Computed values

Crystal & Symmetry & Method & Result \\
\hline
cubic vacancy-ordered double perovskite Rb2TeI6 & - & GGA-PBEsol & unit cell volume 1529 Å³; number of formula units Z 4 \\
Mn8N & Fm-3m & MACE-MPA-0 (machine-learned potential) & unit cell volume 387.8 Å³; number of atoms in the cell 36 \\
SiCP2 & Pmn2_1, no. 31 & PET-OMat-S (machine-learned potential) & unit cell volume 121.2 Å³; number of atoms in the cell 8; volume per atom 15.15 Å³ \\
CoRuSb2 & P2_1/m, no. 11 & GGA-PBEsol & unit cell volume (Z = 2) 137.3 Å³ \\